First-principles data

At the PBEsol level, Zr2Cu2SiGeAs2 (P-4m2) shows a unit cell volume of 127.9 Å³ and a number of formula units Z of 1.
At the PBEsol level, B2NP (Pmc21) shows a cell volume (8 atoms) of 68.63 Å³.
At the LDA level, TiSSe (P21/m) shows a unit cell volume of 112.8 Å³ and a number of atoms in the cell of 6.
At the r2SCAN+rVV10 level, LiAsTe2 (R-3m) shows a volume of the unit cell (hexagonal axes, Z = 3) of 303.4 Å³.
At the rev-vdW-DF2 level, Mg2PbGeO4 (Cm) shows a unit cell volume of 206.2 Å³, a number of atoms in the cell of 16 and a volume per atom of 12.89 Å³.
According to r2SCAN, TcRh3 (P63/mmc) has a volume of the unit cell (Z = 2) of 110.2 Å³.
According to PBEsol+SOC, Ta2PtPd4 (C2/m) has a volume of the conventional unit cell (Z = 2) of 213.0 Å³.
According to r2SCAN, K2NaNi3O6 (P-1) has a volume of the unit cell (24 atoms) of 335.8 Å³.
According to HSE06, NbOF (P-1) has a volume of the conventional unit cell of 499.7 Å³ and a number of formula units Z of 12.
At the r2SCAN level, ZrNb4 (C2/m) shows a volume of the conventional unit cell (Z = 2) of 189.1 Å³.
According to HSE06, In2HfBr2I4 (C2/m) has a volume of the conventional unit cell (Z = 2) of 728.4 Å³.
According to PBEsol, Pd4CdAl3 (Im-3m) has a unit cell volume (16 atoms) of 236.2 Å³.
At the r2SCAN level, Rb3Ag3As2 (R-3m) shows a volume of the conventional unit cell (hexagonal axes) of 723.4 Å³, a number of formula units Z of 3 and a volume per atom of 30.14 Å³.
At the GFN1-xTB (tight binding) level, rutile RuO2 shows a unit-cell volume of 63.38 Å³ and a number of formula units Z of 2.
According to HSE06, Ta2Mo3W (Cmmm) has a unit cell volume of 194.3 Å³ and a number of formula units Z of 2.
At the PBEsol level, CdHgZnS3 (P3m1) shows a conventional cell volume (6 atoms) of 138.6 Å³.
At the HSE06 level, Ga2O3 (Ia-3) shows a unit cell volume of 794.4 Å³, a number of atoms in the cell of 80 and a volume per atom of 9.930 Å³.
At the PET-OMAD-S (machine-learned potential) level, Na2O (Fm-3m) shows a unit cell volume (12 atoms) of 170.1 Å³.
At the PBEsol level, Mn2Ga (I4/mmm) shows a cell volume (Z = 2) of 68.10 Å³.
At the MACE-MPA-0 (machine-learned potential) level, InVO4-I shows a unit-cell volume of 697.3 Å³ and a number of formula units Z of 8.
At the r2SCAN level, CsWO3(OH) (P21/c) shows a volume of the conventional unit cell of 519.4 Å³, a number of atoms in the cell of 28 and a volume per atom of 18.55 Å³.
At the r2SCAN level, Tb2Al (Pnma) shows a conventional cell volume of 318.8 Å³ and a number of atoms in the cell of 12.
According to optB88-vdW, L12 MgAg3 (Pm-3m) has a cell volume V (Z = 1) of 70.81 Å³.
According to HSE06, BeZnSi2P4 (I-4) has a conventional cell volume of 284.9 Å³ and a number of formula units Z of 2.